Calculated properties

According to DFT-PBEsol, Ti2ZrHfO8 (Pm, #6) has a unit cell volume of 220.4 Å³, a number of formula units Z of 1 and a volume per atom of 18.37 Å³. At the PBE+U level, Ruddlesden–Popper Mn2Ca3O7 (Cmc21, #36) shows a volume of the unit cell of 555.8 Å³ and a number of formula units Z of 4. According to DFT-r2SCAN, Ga2InAs2Sb (P3m1, #156) has a unit cell volume (Z = 1) of 160.7 Å³ and a volume per atom of 26.78 Å³. According to r2SCAN+rVV10, InMgF3 (Pm-3m, #221) has a unit cell volume (Z = 1) of 66.60 Å³ and a volume per atom of 13.32 Å³. At the PBEsol+D3(BJ)+U level, ZnCa3RbPAs2 (Pmm2, #25) shows a volume of the unit cell (Z = 1) of 219.9 Å³. At the DFT-PBEsol level, CdMgSSe (P3m1, #156) shows a volume of the conventional unit cell of 101.4 Å³ and a number of formula units Z of 1. At the DFT-PBE level, M-type TaLuO4 (remark: doubtful) shows a cell volume (24 atoms) of 292.3 Å³. According to DFT-PBEsol, SnO2 (I-42d, #122) has a unit cell volume (Z = 4) of 263.7 Å³. According to WC, Cu4Pt (R-3m, #166) has a unit-cell volume (hexagonal axes, Z = 3) of 185.1 Å³ and a volume per atom of 12.34 Å³. According to DFT (LDA), cristobalite-type BPO4 (I-4, #82) has a cell volume of 123.1 Å³ and a number of formula units Z of 2. At the DFT-PBE level, YSc2Al2N5 (R3m) shows a volume of the conventional unit cell (hexagonal axes) of 327.3 Å³, a number of atoms in the cell of 30 and a volume per atom of 10.91 Å³. At the r2SCAN+SOC level, Pb3SnMo2 (Fmm2, #42) shows a cell volume of 531.5 Å³ and a number of formula units Z of 4. According to DFT-PBEsol, Sn3Cd3S4Se2 (P3m1, #156) has a unit-cell volume (Z = 1) of 269.4 Å³. According to r2SCAN+rVV10, Sn3AsTe2 (I4/mmm, #139) has a conventional cell volume of 345.8 Å³ and a number of atoms in the cell of 12. At the DFT-r2SCAN level, Ti2LaKO6 (C2/c, #15) shows a volume of the unit cell of 663.2 Å³, a number of atoms in the cell of 40 and a volume per atom of 16.58 Å³. According to DFT-PBE, Mn2Y5O12 (C2/m, #12) has a unit-cell volume of 484.9 Å³ and a number of atoms in the cell of 38. According to DFT-PBEsol, Co4Pt4Mn (I4/mmm, #139) has a cell volume V of 233.0 Å³, a number of formula units Z of 2 and a volume per atom of 12.95 Å³. According to r2SCAN+rVV10, HgIn2Te4 (I-42m) has a unit-cell volume (Z = 2) of 489.4 Å³. At the DFT-r2SCAN level, Ni2ZrSi3 (I4/mmm, #139) shows a unit cell volume (Z = 4) of 334.3 Å³. At the PET-MAD-S 1.6+D3(BJ) (machine-learned potential) level, Bi2STeI2 (P3m1, #156) shows a unit cell volume of 211.1 Å³ and a number of atoms in the cell of 6. At the DFT-r2SCAN level, Pd2MgLi3Ge2 (R3m, #160) shows a unit cell volume (hexagonal axes) of 344.4 Å³, a number of formula units Z of 3 and a volume per atom of 14.35 Å³. At the DFT-PBEsol level, SnZnCa (P63/mmc, #194) shows a volume of the conventional unit cell of 142.3 Å³ and a number of formula units Z of 2. At the r2SCAN+rVV10 level, Al3SbBr6 (P21, #4) shows a conventional cell volume of 649.6 Å³ and a number of atoms in the cell of 20. According to DFT-r2SCAN, Zr3SrCS5 (P-1, #2) has a volume of the unit cell of 879.2 Å³, a number of formula units Z of 4 and a volume per atom of 21.98 Å³. At the DFT-r2SCAN level, Sn4Na9 (P63/mmc, #194) shows a volume of the unit cell of 726.4 Å³, a number of formula units Z of 2 and a volume per atom of 27.94 Å³. At the DFT-PBE level, Ta3B8 (P6/mmm, #191) shows a volume of the conventional unit cell of 106.4 Å³ and a number of atoms in the cell of 11. At the DFT-PBEsol level, Ta2Mn (I4/mcm) shows a unit cell volume (Z = 4) of 186.2 Å³. According to DFT-PBEsol, ZnBi2B2O7 (Pba2, #32) has a cell volume of 578.4 Å³ and a number of formula units Z of 4. At the DFT-r2SCAN level, WSn8Ga7F40 (P-1, #2) shows a unit-cell volume of 789.6 Å³ and a number of formula units Z of 1. According to BEEF-vdW, marcasite-type RuP2 (Pnnm) has a conventional cell volume (6 atoms) of 88.74 Å³ and a volume per atom of 14.79 Å³. At the DFT-r2SCAN level, Ga2Te5 (I4/m, #87) shows a volume of the conventional unit cell of 459.6 Å³ and a number of formula units Z of 2. At the optB86b-vdW level, Zn2CdS3 (Imm2, #44) shows a unit cell volume of 257.8 Å³ and a number of formula units Z of 2.